Li2IBr·2H2O (Pmm2) by r2SCAN+rVV10 -> E_exf 37.7 meV/Å^2, energy of exfoliation 96 meV/atom, vacuum level difference between the two sides of the monolayer 0.68 eV, layer thickness between outermost atomic planes 3.88 Å, interlayer spacing in the crystal 5.43 Å
SnTe3 (Cmcm) by r2SCAN+rVV10 -> E_exf 23.3 meV/Å^2, energy of exfoliation 55 meV/atom, monolayer density of states at the Fermi level 0.46 per eV per atom, work function W of the 2D sheet 5.14 eV, layer thickness between outermost atomic planes 10.34 Å
diindium pentatelluride (C2/m) by r2SCAN+rVV10 -> E_exf 18.5 meV/Å^2, energy of exfoliation 95 meV/atom, monolayer ionization energy 5.22 eV
Cu2MoO4(SeO3) (P21/c) by r2SCAN+rVV10 -> E_exf 47.5 meV/Å^2, energy of exfoliation 81 meV/atom, monolayer ionization energy 7.74 eV, monolayer electron affinity χ 6.21 eV
chromium disulfide (P-3m1) by r2SCAN+rVV10 -> E_exf 31.3 meV/Å^2, energy of exfoliation 101 meV/atom, monolayer density of states at the Fermi level 0.71 per eV per atom, work function W of the 2D sheet 6.44 eV, M_tot (monolayer) 2.1 μB per formula unit
europium tribromide (Cmcm) by r2SCAN+rVV10 -> E_exf 14.8 meV/Å^2, exfoliation energy without dispersion correction 2.97 meV/Å^2
YAsS4 (P-1) by r2SCAN+rVV10 -> E_exf 14.8 meV/Å^2, energy of exfoliation 53 meV/atom, monolayer ionization energy 6.99 eV, monolayer electron affinity χ 4.92 eV
SnIrS4 (P2/m) by r2SCAN+rVV10 -> E_exf 24.1 meV/Å^2, energy of exfoliation 92 meV/atom, exfoliation energy for a more favorable stacking order 29.2 meV/Å^2, monolayer density of states at the Fermi level 0.53 per eV per atom, work function W of the 2D sheet 6.48 eV